Computed values

Task: estimate the DFT-HSE06 result for interstitial F in amorphous AlN (remark: this method failed its lab check in oxides; a learned potential made the glass; the carrier often lies away from the defect).
Answer: standard deviation of the (0/-1) charge transition level above the VBM across sites 0.18 eV

Task: estimate the DFT-HSE06 result for In replacing Hf (InHf) in aluminum-hafnium-oxygen glass (25 at.% Al, 12.5 at.% Hf and 62.5 at.% O) (remark: this method failed its lab check; a learned potential made the glass).
Answer: standard deviation of the (0/-1) charge transition level above the VBM across sites 0.34 eV and standard deviation of the (-1/-2) charge transition level above the VBM across sites 0.45 eV